Simulation summary

## Sc6BiSb in P-6m2
PBE results
cell volume V: 185.1 Å³
number of atoms in the cell: 8
volume per atom: 23.14 Å³

## LaIr3 in R-3m
revPBE+D3 results
unit cell volume (hexagonal axes, 36 atoms): 650.2 Å³

## SiTe2 in I-42d
LDA results
remark: doubtful: it relaxed to a cell whose proportions differ from the given one's by over 8%
volume of the unit cell (12 atoms): 369.6 Å³
volume per atom: 30.80 Å³

## NbAl12 in Im-3
SevenNet-0 (machine-learned potential) results
unit cell volume (26 atoms): 440.6 Å³

## C2N2Te in Cmce
HSE06+D3 results
unit cell volume: 912.9 Å³
number of atoms in the cell: 40
volume per atom: 22.82 Å³

## Y2TeS in R3m
PBEsol results
unit cell volume (hexagonal axes): 287.5 Å³
number of atoms in the cell: 12

## Mg5CdPt4Au2 in I4/mmm
PBEsol results
unit cell volume: 388.7 Å³
number of formula units Z: 2
volume per atom: 16.20 Å³

## GeSi2C2Sn in I-4m2
r2SCAN results
unit cell volume: 185.3 Å³
number of atoms in the cell: 12
volume per atom: 15.44 Å³

## Sr2TiVO6 in P4/mmm
PBE results
unit cell volume (10 atoms): 119.3 Å³

## wurtzite SiGe in P63mc
r2SCAN results
unit cell volume: 85.76 Å³
number of formula units Z: 2

## YHf2Zr in Pmm2
r2SCAN results
unit cell volume (Z = 1): 98.59 Å³

## Sr7CaTi12O32 in Cm
HSE06 results
unit cell volume (104 atoms): 1363 Å³

## HfZrN2 in P4/mmm
PBE results
conventional cell volume: 47.68 Å³
number of atoms in the cell: 4

## KInP2S6 in R3
r2SCAN+rVV10 results
unit-cell volume (hexagonal axes): 816.9 Å³
number of atoms in the cell: 30

## BiSbSeTe2 in Pm
rev-vdW-DF2 results
unit-cell volume: 319.9 Å³
number of atoms in the cell: 10

## AlGe in P21/c
r2SCAN results
unit cell volume: 168.4 Å³
number of atoms in the cell: 8